Within r²SCAN+rVV10, GaPtCa2 [R3m, #160] is found to have an energy above hull (E_hull) of 100 meV/atom, an atomization energy per atom of 4.12 eV per atom, a DOS at E_F of 0.59 per eV per atom, a γ_bare of 5.60 mJ/(mol K²), a volumetric mass density of 5.02 g/cm3 and a spin-orbit-corrected formation energy per atom of -0.708 eV per atom. Pd5Ba2P [I4mm, #107] was studied in DFT (r2SCAN), where its energy above hull (E_hull) equals 59 meV/atom, its atomization energy per atom equals 4.20 eV per atom, its DOS at E_F equals 0.23 per eV per atom, its γ_bare equals 4.40 mJ/(mol K²) and its volumetric mass density equals 7.73 g/cm3. Within DFT (r2SCAN), Zn4RuLa2 [P4/nmm, #129] is found to have an energy above hull (E_hull) of 0.0 meV/atom, an atomization energy per atom of 3.25 eV per atom, a DOS at E_F of 0.25 per eV per atom, a γ_bare of 4.13 mJ/(mol K²) and a volumetric mass density of 7.63 g/cm3. Ga2Au10Sr [Fmmm, #69] was studied in DFT (r2SCAN), where its energy above hull (E_hull) equals 36 meV/atom, its atomization energy per atom equals 3.47 eV per atom, its DOS at E_F equals 0.26 per eV per atom, its γ_bare equals 8.1 mJ/(mol K²), its volumetric mass density equals 14.68 g/cm3 and its spin-orbit-corrected formation energy per atom equals -0.256 eV per atom. Within DFT (r2SCAN), RhPd2In3 [P4/mmm] is found to have an energy above hull (E_hull) of 14 meV/atom, an atomization energy per atom of 4.01 eV per atom, a DOS at E_F of 0.42 per eV per atom, a γ_bare of 5.88 mJ/(mol K²) and a volumetric mass density of 10.67 g/cm3. Ce2Cu5Zn2 [R-3m] was studied in DFT (r2SCAN), where its energy above hull (E_hull) equals 32 meV/atom, its atomization energy per atom equals 3.55 eV per atom, its DOS at E_F equals 0.76 per eV per atom, its γ_bare equals 16.11 mJ/(mol K²) and its volumetric mass density equals 8.16 g/cm3. InZrSe2 [P-3m1] was studied in r²SCAN+rVV10, where its energy above hull (E_hull) equals 45 meV/atom, its atomization energy per atom equals 4.64 eV per atom, its DOS at E_F equals 0.37 per eV per atom, its γ_bare equals 3.52 mJ/(mol K²) and its volumetric mass density equals 6.05 g/cm3. NiFeCaSi2 [I-4m2, #119] was studied in DFT (r2SCAN), where its energy above hull (E_hull) equals 29 meV/atom, its atomization energy per atom equals 4.64 eV per atom, its DOS at E_F equals 0.70 per eV per atom, its γ_bare equals 8.30 mJ/(mol K²) and its volumetric mass density equals 4.53 g/cm3. Within DFT (r2SCAN), SrCo2Ga [R-3m] is found to have an energy above hull (E_hull) of 112 meV/atom, an atomization energy per atom of 3.66 eV per atom, a DOS at E_F of 0.37 per eV per atom, a γ_bare of 3.48 mJ/(mol K²) and a volumetric mass density of 5.62 g/cm3. Al3RuBa [Pm-3m, #221] was studied in DFT (r2SCAN), where its energy above hull (E_hull) equals 91 meV/atom, its atomization energy per atom equals 4.30 eV per atom, its DOS at E_F equals 0.37 per eV per atom, its γ_bare equals 4.40 mJ/(mol K²) and its volumetric mass density equals 4.72 g/cm3. Mn12Sc2Si7 [P-6, #174] was studied in DFT (r2SCAN), where its energy above hull (E_hull) equals 40 meV/atom, its atomization energy per atom equals 4.19 eV per atom, its DOS at E_F equals 0.36 per eV per atom, its γ_bare equals 18.1 mJ/(mol K²) and its volumetric mass density equals 5.30 g/cm3. Within DFT (r2SCAN), SnPt3Sr2 [R-3m, #166] is found to have an energy above hull (E_hull) of 55 meV/atom, an atomization energy per atom of 4.87 eV per atom, a DOS at E_F of 0.51 per eV per atom, a γ_bare of 7.20 mJ/(mol K²), a volumetric mass density of 11.36 g/cm3 and a spin-orbit-corrected formation energy per atom of -0.849 eV per atom. Ir4RhY5 [P4/mmm, #123] was studied in DFT (r2SCAN), where its energy above hull (E_hull) equals 6 meV/atom, its atomization energy per atom equals 6.32 eV per atom, its DOS at E_F equals 0.26 per eV per atom, its γ_bare equals 6.2 mJ/(mol K²), its volumetric mass density equals 10.96 g/cm3 and its binding energy per atom relative to free atoms (SOC included) equals 5.99 eV per atom. Within DFT (r2SCAN), Sn2RhCa [Cmcm, #63] is found to have an energy above hull (E_hull) of 0.0 meV/atom, an atomization energy per atom of 4.21 eV per atom, a DOS at E_F of 0.35 per eV per atom, a γ_bare of 3.32 mJ/(mol K²), a volumetric mass density of 7.11 g/cm3 and a spin-orbit-corrected formation energy per atom of -0.695 eV per atom. BaAu4Sb4 [P42/n] was studied in r²SCAN+rVV10, where its energy above hull (E_hull) equals 108 meV/atom, its atomization energy per atom equals 3.47 eV per atom, its DOS at E_F equals 0.30 per eV per atom, its γ_bare equals 6.30 mJ/(mol K²), its volumetric mass density equals 9.80 g/cm3 and its spin-orbit-corrected formation energy per atom equals -0.280 eV per atom. Within DFT (r2SCAN), CuRu2Sc3 [Cmmm, #65] is found to have an energy above hull (E_hull) of 3 meV/atom, an atomization energy per atom of 5.29 eV per atom, a DOS at E_F of 0.41 per eV per atom, a γ_bare of 5.76 mJ/(mol K²) and a volumetric mass density of 6.74 g/cm3.